Simulation summary

DFT-r2SCAN gives C15 CaIr2 (Fd-3m) a reflectivity for light of wavelength 450 nm of 69 %, a reflectivity for light of wavelength 550 nm of 71 %, a reflectivity for light of wavelength 633 nm of 72 % and a reflectivity for light of wavelength 650 nm of 73 %.
DFT-r2SCAN predicts that Mg1 Sb2 Sc6 (P-62m, #189) has a reflectivity for light of wavelength 450 nm of 39 %, a reflectivity for light of wavelength 550 nm of 41 %, a reflectivity for light of wavelength 633 nm of 44 % and a reflectivity for light of wavelength 650 nm of 46 %.
r²SCAN+rVV10 gives Ca1 Se1 Te1 Y1 (R3m, #160) a reflectivity for light of wavelength 450 nm of 18 %, a reflectivity for light of wavelength 550 nm of 11 %, a reflectivity for light of wavelength 633 nm of 10 % and a reflectivity for light of wavelength 650 nm of 12 %.
DFT-r2SCAN predicts that La1 Mg1 Sn2 (P4/mmm, #123) has a reflectivity for light of wavelength 450 nm of 57 %, a reflectivity for light of wavelength 550 nm of 59 %, a reflectivity for light of wavelength 633 nm of 64 % and a reflectivity for light of wavelength 650 nm of 65 %.
DFT-r2SCAN predicts that Al1 B6 Ti2 (P6/mmm, #191) has a reflectivity for light of wavelength 450 nm of 52 %, a reflectivity for light of wavelength 550 nm of 52 %, a reflectivity for light of wavelength 633 nm of 53 % and a reflectivity for light of wavelength 650 nm of 53 %.
DFT-r2SCAN gives Pt2InAl (Pmmm) a reflectivity for light of wavelength 450 nm of 52 %, a reflectivity for light of wavelength 550 nm of 57 %, a reflectivity for light of wavelength 633 nm of 57 % and a reflectivity for light of wavelength 650 nm of 57 %.
DFT-r2SCAN gives Cr3 N1 Ru1 (Pm-3m, #221) a reflectivity for light of wavelength 450 nm of 54 %, a reflectivity for light of wavelength 550 nm of 63 %, a reflectivity for light of wavelength 633 nm of 65 % and a reflectivity for light of wavelength 650 nm of 65 %.
DFT-r2SCAN gives Ag2 Al3 Y2 (C2/m, #12) a reflectivity for light of wavelength 450 nm of 50 %, a reflectivity for light of wavelength 550 nm of 51 %, a reflectivity for light of wavelength 633 nm of 55 % and a reflectivity for light of wavelength 650 nm of 56 %.
DFT-r2SCAN predicts that Mg2PdPt (I4/mmm) has a reflectivity for light of wavelength 450 nm of 55 %, a reflectivity for light of wavelength 550 nm of 65 %, a reflectivity for light of wavelength 633 nm of 69 % and a reflectivity for light of wavelength 650 nm of 70 %.
DFT-r2SCAN predicts that Mg2Pd3Ag3 (Pmmm) has a reflectivity for light of wavelength 450 nm of 57 %, a reflectivity for light of wavelength 550 nm of 63 %, a reflectivity for light of wavelength 633 nm of 65 % and a reflectivity for light of wavelength 650 nm of 65 %.
DFT-r2SCAN predicts that Co1 Fe2 Ti3 (P4/mmm, #123) has a reflectivity for light of wavelength 450 nm of 52 %, a reflectivity for light of wavelength 550 nm of 52 %, a reflectivity for light of wavelength 633 nm of 55 % and a reflectivity for light of wavelength 650 nm of 56 %.
DFT-r2SCAN predicts that Au3 In2 Zn2 (C2/m, #12) has a reflectivity for light of wavelength 450 nm of 67 %, a reflectivity for light of wavelength 550 nm of 73 %, a reflectivity for light of wavelength 633 nm of 76 % and a reflectivity for light of wavelength 650 nm of 76 %.
DFT-r2SCAN predicts that Sc3Pd4Ge4 (Immm) has a reflectivity for light of wavelength 450 nm of 49 %, a reflectivity for light of wavelength 550 nm of 51 %, a reflectivity for light of wavelength 633 nm of 51 % and a reflectivity for light of wavelength 650 nm of 51 %.
DFT-r2SCAN predicts that O1 P1 Ti3 (Cmcm, #63) has a reflectivity for light of wavelength 450 nm of 51 %, a reflectivity for light of wavelength 550 nm of 57 %, a reflectivity for light of wavelength 633 nm of 58 % and a reflectivity for light of wavelength 650 nm of 58 %.
DFT-r2SCAN predicts that Ir1 Si2 Y1 (Immm, #71) has a reflectivity for light of wavelength 450 nm of 37 %, a reflectivity for light of wavelength 550 nm of 44 %, a reflectivity for light of wavelength 633 nm of 42 % and a reflectivity for light of wavelength 650 nm of 42 %.
DFT-r2SCAN gives Ir3 Nd1 (R-3m, #166) a reflectivity for light of wavelength 450 nm of 60 %, a reflectivity for light of wavelength 550 nm of 61 %, a reflectivity for light of wavelength 633 nm of 66 % and a reflectivity for light of wavelength 650 nm of 66 %.
DFT-r2SCAN predicts that Mg14 Ni1 Zn1 (P-6m2, #187) has a reflectivity for light of wavelength 450 nm of 87 %, a reflectivity for light of wavelength 550 nm of 86 %, a reflectivity for light of wavelength 633 nm of 85 % and a reflectivity for light of wavelength 650 nm of 84 %.
r²SCAN+rVV10 predicts that Ba3 Bi3 Pt2 (Cmcm, #63) has a reflectivity for light of wavelength 450 nm of 41 %, a reflectivity for light of wavelength 550 nm of 40 %, a reflectivity for light of wavelength 633 nm of 35 % and a reflectivity for light of wavelength 650 nm of 35 %.
r²SCAN+rVV10 gives Mg1 Sb3 (Pmm2, #25) a reflectivity for light of wavelength 450 nm of 55 %, a reflectivity for light of wavelength 550 nm of 64 %, a reflectivity for light of wavelength 633 nm of 62 % and a reflectivity for light of wavelength 650 nm of 61 %.
DFT-r2SCAN gives Ga1 Ru3 Ta2 (P4/mmm, #123) a reflectivity for light of wavelength 450 nm of 52 %, a reflectivity for light of wavelength 550 nm of 52 %, a reflectivity for light of wavelength 633 nm of 50 % and a reflectivity for light of wavelength 650 nm of 50 %.
r²SCAN+rVV10 gives Bi1 Pt2 Sr2 (C2/c, #15) a reflectivity for light of wavelength 450 nm of 42 %, a reflectivity for light of wavelength 550 nm of 46 %, a reflectivity for light of wavelength 633 nm of 46 % and a reflectivity for light of wavelength 650 nm of 44 %.
DFT-r2SCAN gives Mg1 Ni1 Pt1 Ti1 (F-43m, #216) a reflectivity for light of wavelength 450 nm of 52 %, a reflectivity for light of wavelength 550 nm of 47 %, a reflectivity for light of wavelength 633 nm of 54 % and a reflectivity for light of wavelength 650 nm of 55 %.
DFT-r2SCAN predicts that NdB4 (P4/mbm) has a reflectivity for light of wavelength 450 nm of 33 %, a reflectivity for light of wavelength 550 nm of 31 %, a reflectivity for light of wavelength 633 nm of 40 % and a reflectivity for light of wavelength 650 nm of 41 %.
DFT-r2SCAN gives La12 Ni6 Te1 (Im-3, #204) a reflectivity for light of wavelength 450 nm of 49 %, a reflectivity for light of wavelength 550 nm of 54 %, a reflectivity for light of wavelength 633 nm of 55 % and a reflectivity for light of wavelength 650 nm of 55 %.